Calculated properties

| crystal | space group | case | method | remark | result |
|---|---|---|---|---|---|
| SrAg7Al5 | Imm2 | - | r2SCAN meta-GGA | - | Bader partial charge averaged over Sr sites 1.35 e; Bader partial charge averaged over Ag sites -0.68 e; Bader partial charge averaged over Al sites 0.68 e |
| IrAl₆Si₂ | P-62m, no. 189 | (10-10) facet, film thickness 17.3 Å | r2SCAN meta-GGA | - | average nearest-neighbour interatomic distance 2.506 Å; vertical distance between the film's topmost and bottommost nuclei 15.60 Å; shortest interatomic distance 2.424 Å |
| HfGe2O6 | C2/c | - | r2SCAN meta-GGA | - | bulk modulus K 90 GPa |
| NbCoCu₄ | F-43m, no. 216 | ε_biax = +1.5% in the (001) plane | r2SCAN meta-GGA | - | calculated density 9.007 g/cc; average nearest-neighbour interatomic distance 2.472 Å; minimum distance from Nb to its nearest neighbors 2.744 Å; distance from Nb to its farthest first-shell neighbor 2.897 Å; strain component in the direction normal to (001) -1.260 % |
| Pb₃Sn₂HgTe₆ | C2/m, no. 12 | - | HSE12 | - | calculated electronic band gap 0.0 eV |
| HfPd₉Zn₂ | P4/mmm, no. 123 | - | r2SCAN meta-GGA | - | imaginary part of the interband dielectric function at 3 eV 11; imaginary part of the interband dielectric function at 5 eV 7.1 |
| LiAl2O2N | Cmc21 | - | r2SCAN+rVV10 | - | calculated lowest direct bandgap 4.82 eV |
| 4H-SiC | P6₃mc, no. 186 | O-F pair (Oᵢ–F(C)) | r2SCAN meta-GGA | - | association energy (F(C)⁺¹ + Oᵢ⁰ ⇌ (F(C)–Oᵢ)⁺¹, energy released on pairing) 5.30 eV; association energy (F(C)⁰ + Oᵢ⁰ ⇌ (F(C)–Oᵢ)⁰, energy released on pairing) 5.34 eV |
| Cs2RbRhCl6 | Fm-3m | +4.5% shear strain between [110] and [001] | DD-r2SCANH | - | calculated electronic band gap 5.5 eV |
| SrSiF₆ | P4₂/mcm, no. 132 | - | r2SCAN meta-GGA | - | magnetization M 0.0 μB/atom |
| RuIr₆Ga | P4/mmm, no. 123 | - | r2SCAN meta-GGA | - | magnitude of the Ga quadrupole coupling constant 1.03 MHz; highest zero-field quadrupole resonance frequency of the Ga nuclei 0.516 MHz |
| BaZnOS | Cmcm, no. 63 | conduction electrons | HSE06 + SOC | - | Seebeck coefficient at 600 K and a carrier concentration of 1e+18 cm⁻³ -496 μV K⁻¹; Seebeck coefficient at 600 K and a carrier concentration of 1e+19 cm⁻³ -301 μV K⁻¹; Seebeck coefficient at 600 K and a carrier concentration of 1e+20 cm⁻³ -130 μV K⁻¹ |
| PbAc₂CoO₆ | P2₁/c, no. 14 | - | r2SCAN+U | - | NN Co–O separation 2.11 Å; NN Pb–O separation 2.18 Å; NN Ac–O separation 2.50 Å |
| NaLiRhO₃ | C2/m, no. 12 | - | r2SCAN meta-GGA | - | NN Rh–O separation 2.00 Å; NN Li–O separation 2.06 Å; NN Na–O separation 2.29 Å |
| LaScZn₂Al₂ | P-3m1, no. 164 | - | r2SCAN meta-GGA | - | spin polarisation at the Fermi level -22 % |
| Ca₄Ti₄GeSi₃O₂₀ | P1, no. 1 | - | r2SCAN meta-GGA | - | position of the strongest Raman peak 51 cm⁻¹; percentage share of the strongest Raman line in the spectrum's area 53; Raman efficiency of the strongest peak 1600 ×10⁻⁹ per cm per sr; Raman scattering efficiency dS/dΩ summed over all modes 3100 ×10⁻⁹ per cm per sr; average high-frequency dielectric constant ε∞ 4.15 |
| double perovskite Sr₂ScTaO₆ | P2₁/c, no. 14 | substitutional Mg on the Sc site (Mg(Sc)) | r2SCAN with HSE06 band edges | further charges may be stable | zero-phonon line (ZPL) for electron capture at q = 0 4.25 eV; E_rel (e⁻ capture at q = 0) 1.27 eV; average phonon energy ⟨ħω⟩ for electron trapping at a defect of charge 0 53 meV; lower limit on the Huang–Rhys factor for electron capture by a center of charge 0 24.1; classical energy barrier to non-radiative electron capture by the defect in charge state 0 1.76 eV; luminescence band maximum for radiative capture of an electron by the defect with charge 0 2.98 eV |
| Rb₄InGe₃Br₁₂ | Im-3m, no. 229 | - | r2SCAN+rVV10 | - | Bader partial charge averaged over Rb sites 0.89 e; Bader partial charge averaged over In sites 1.15 e; Bader partial charge averaged over Ge sites 0.98 e; Bader partial charge averaged over Br sites -0.64 e |
| AlVO₄ | P-1, no. 2 | substitutional N on the O site (N(O)), 2i site at (0.16, 0.37, 0.67) | r2SCAN with HSE06 band edges | further charges may be stable | zero-phonon line (ZPL) for electron capture at q = 0 2.41 eV; E_rel (e⁻ capture at q = 0) 1.01 eV; average phonon energy ⟨ħω⟩ for electron trapping at a defect of charge 0 79 meV; lower limit on the Huang–Rhys factor for electron capture by a center of charge 0 12.7; classical energy barrier to non-radiative electron capture by the defect in charge state 0 0.49 eV; luminescence band maximum for radiative capture of an electron by the defect with charge 0 1.40 eV |
| keutschite (AgCu₂AsS₄) | - | - | r2SCAN meta-GGA | - | upper limit of the phonon spectrum 365 cm⁻¹; maximum longitudinal phonon frequency at the Gamma point 357 cm⁻¹; centroid of the phonon DOS 186 cm⁻¹; Debye characteristic temperature from the first moment of the phonon spectrum 357 K; maximum phonon gap 43 cm⁻¹; phonon zero-point energy EZP 34.6 meV atom⁻¹ |
| Ta₄N₅ | I4/m, no. 87 | - | r2SCAN+rVV10 | - | shear modulus G 187 GPa; Young's modulus of elasticity 468 GPa |
| ordered Mg₀.₅Zn₀.₅Se | R3m, no. 160 | ε_biax = +0.8% in the (10-10) plane | DFT-LDA | - | calculated smallest valence-to-conduction band gap at the same k-point 1.496 eV |
| I4mm Pb2ZrTiO6(110) [perovskite (100)] on Fm-3m MgS(100) | - | - | r2SCAN+rVV10 | - | interface separation energy 0.77 J/m²; smallest cross-interface atomic separation 2.12 Å; interfacial dipole -0.62 eV |
| hexagonal Ti₅Si₃ (0001) on a cubic GaP (111)B substrate | - | - | r2SCAN+rVV10 | this method failed a lab check: work of separation | interface separation energy 2.96 J/m² |
| Mg₂Sn₂As₃P | C2, no. 5 | - | r2SCAN + SOC | - | relaxation-time-normalized electrical conductivity of the undoped crystal at 600 K 4e-05 ×10¹⁸ per Ω m s; relaxation-time-normalized electrical conductivity of the undoped crystal at 900 K 0.0034 ×10¹⁸ per Ω m s |
| Nb₄InSiC₂ | P-6m2, no. 187 | constrained to the Nb₄InGaC₂ lattice | HISS | - | electronic density of states near the Fermi level (within about 0.2 eV) 0.349 states/eV per atom |
| Ba₂CaAl₂As₄ | C2/m, no. 12 | - | r2SCAN+rVV10 | - | Ba 5p orbital occupancy per atom 6.0; VBM-referenced center of mass of the occupied Ba 5p partial DOS -13.67 eV; Al 3p orbital occupancy per atom 1.9; As 4s orbital occupancy per atom 1.6; VBM-referenced center of mass of the occupied As 4s partial DOS -10.29 eV; As 4p orbital occupancy per atom 4.4 |
| EuMnSbF | P4/nmm | - | r2SCAN meta-GGA | - | NN Eu–F separation 2.52 Å; NN Mn–Sb separation 2.73 Å |
| CaSn₂F₆ | P-1, no. 2 | H in an interstitial position (Hᵢ), at the defect's most favorable μ limit | r2SCAN+rVV10 with HSE06 band edges | - | defect formation energy of the +1 charge state for EF at the valence band edge -0.54 eV; defect formation energy of the 0 charge state for EF at the valence band edge 2.37 eV; defect formation energy of the -1 charge state for EF at the valence band edge 4.49 eV |
| cubic ZrMo₂ (111) on a trigonal Ge₂Sb₂Te₅ (0001) substrate | - | - | r2SCAN+rVV10 | this method failed a lab check: work of separation | interface separation energy 2.88 J/m² |
| SrScRuO₆ | P312, no. 149 | - | r2SCAN meta-GGA | - | imaginary part of the interband dielectric function at 0.5 eV 12; imaginary part of the interband dielectric function at 0.75 eV 0.40; imaginary part of the interband dielectric function at 1 eV 0.06; imaginary part of the interband dielectric function at 1.25 eV 1.9; imaginary part of the interband dielectric function at 1.5 eV 4.5; imaginary part of the interband dielectric function at 2 eV 9.0 |
| ordered Bi₂Te₁.₅S₁.₅ | R3m, no. 160 | vacant S site (Vac(S)), 3a (0, 0, 0.69) | r2SCAN+rVV10 with HSE06 band edges | further charges may be stable | (+2/0) level relative to the valence band maximum 0.69 eV; (+2/0) level's depth below the conduction band minimum 0.04 eV |